PET-OMAD-S+D3(BJ) (machine-learned potential) predicts that Li2ZrI6 (R-3) has a lowest zone-center optical phonon frequency (negative if imaginary) of 55.87 cm-1.
optB88-vdW predicts that CrB-type MoB (+1% biaxial strain in the (010) plane) has a lowest zone-center optical phonon frequency (negative if imaginary) of 183.9 cm-1.